First-principles data

Calculations on monoclinic TaOICl in C2/m (temperature: 300) with r2SCAN+rVV10 yield a lattice thermal conductivity along the most conductive direction at 300 K (dispersion-corrected r2SCAN) of 17.6 W/mK, a minimum principal component of κ_ph(300 K) from the BTE at the r²SCAN level of 0.84 W/mK, a r2SCAN+rVV10 anisotropy ratio (max/min) of the lattice thermal conductivity at 300 K of 21.0, an average LTC at 300 K excluding isotope scattering, from r2SCAN Boltzmann transport calculations of 10.47 W/mK, a mode-averaged phonon linewidth normalized by frequency at 300 K in r2SCAN with van der Waals corrections of 1.3 % and an off-diagonal fraction κ_OD/κ_L at 300 K (BTE, r2SCAN) of 1 %.
With r2SCAN+rVV10, we obtain for PdPtHfS6 in P3m1 (temperature: 300) a lattice thermal conductivity along the most conductive direction at 300 K (dispersion-corrected r2SCAN) of 64.4 W/mK, an average LTC at 300 K excluding isotope scattering, from r2SCAN Boltzmann transport calculations of 46.02 W/mK, a four-phonon contribution to the total scattering rate of heat-carrying phonons at 300 K (BTE, r2SCAN) of 6 % and a κ-weighted median phonon MFP (r2SCAN, BTE, 300 K) of 135.2 nm.